DFT results

Q: What does r2SCAN give for Ba4Y2Cu6O13 [Pmmm] (at 300 K)?
A: The frequency at 50% cumulative lattice thermal conductivity is 84 cm^-1 and the frequency at 90% cumulative lattice thermal conductivity is 309 cm^-1.

Task: estimate the r2SCAN result for Gd4Hf3O12 [P-1] (at 300 K).
Answer: frequency at 50% cumulative lattice thermal conductivity 54 cm^-1 and frequency at 90% cumulative lattice thermal conductivity 138 cm^-1

Q: What does r²SCAN+rVV10 give for indium aluminum antimonide (InAlSb₂) [P-4m2] (at 600 K)?
A: The frequency at 50% cumulative lattice thermal conductivity is 34 cm^-1 and the frequency at 90% cumulative lattice thermal conductivity is 78 cm^-1.

Task: estimate the r2SCAN result for cerium beryllium chromium sulfide (Ce₃BeCrS₇) [P6₃] (at 300 K).
Answer: frequency at 50% cumulative lattice thermal conductivity 40 cm^-1 and frequency at 90% cumulative lattice thermal conductivity 150 cm^-1

Q: What does r2SCAN give for CsCr5S8 [C2/m] (at 300 K)?
A: The frequency at 50% cumulative lattice thermal conductivity is 82 cm^-1 and the frequency at 90% cumulative lattice thermal conductivity is 187 cm^-1.

Task: estimate the r²SCAN+rVV10 result for AuSiF6 [P-1] (at 300 K).
Answer: frequency at 50% cumulative lattice thermal conductivity 42 cm^-1

Q: What does r2SCAN give for Ag1 C4 Mg3 O12 [C2] (at 600 K)?
A: The frequency at 50% cumulative lattice thermal conductivity is 67 cm^-1 and the frequency at 90% cumulative lattice thermal conductivity is 242 cm^-1.

Task: estimate the r2SCAN result for Al2 Ca1 N6 Si2 Sr1 [P1] (at 300 K).
Answer: frequency at 50% cumulative lattice thermal conductivity 69 cm^-1 and frequency at 90% cumulative lattice thermal conductivity 340 cm^-1

Task: estimate the r2SCAN result for γ-TaON (at 600 K).
Answer: frequency at 50% cumulative lattice thermal conductivity 60 cm^-1 and frequency at 90% cumulative lattice thermal conductivity 313 cm^-1

Task: estimate the r²SCAN+rVV10 result for Al2 Mg1 Se3 Te1 [P1] (at 600 K).
Answer: frequency at 50% cumulative lattice thermal conductivity 40 cm^-1 and frequency at 90% cumulative lattice thermal conductivity 97 cm^-1

Q: What does r2SCAN give for ZnMnCr4S8 [F-43m] (at 300 K)?
A: The frequency at 50% cumulative lattice thermal conductivity is 62 cm^-1 and the frequency at 90% cumulative lattice thermal conductivity is 146 cm^-1.

Task: estimate the r2SCAN result for uranium vanadium selenide (UVSe₃) [Pnma] (at 600 K).
Answer: frequency at 50% cumulative lattice thermal conductivity 38 cm^-1 and frequency at 90% cumulative lattice thermal conductivity 138 cm^-1